Within r2SCAN, the (11-20) surface of Sc6CoTe2 in P-62m is found to have a surface formation energy of 0.9 J/m^2.

ZnMg11Y in C2/m was studied in r2SCAN, where its number of interstitial electrons per formula unit equals 4.58.

The (023) surface plane of NiTi4C2 in Cmcm (nonmagnetic calculation) was studied in r2SCAN, where its surface formation energy equals 2.3 J/m^2.

Ca6ZrO8 in Fm-3m was studied in LDA (remark: doubtful: it includes the strain energy of another functional's geometry), where its ΔEf equals -3.4 eV/atom.

Ba2SrZr2SnO9 in P-3m1 was studied in mTASK, where its me* equals 0.86 m_e.

Within r2SCAN+rVV10 shifted to the HSE06 gap, half-Heusler BiPdCe is found to have a 589 nm absorption coefficient due to k-conserving transitions of 33 per μm and an ideal solar cell efficiency η (thickness L = 0.5 μm, direct absorption) of 9.9 %.

TlKS2 in I4/mcm was studied in PBEsol, where its average high-frequency dielectric constant equals 6.241 and its static refractive index n(0) averaged over directions equals 2.498.

Within HSE06, V2ZrLi3S6 in C2/m is found to have a computed Eg of 1.1 eV.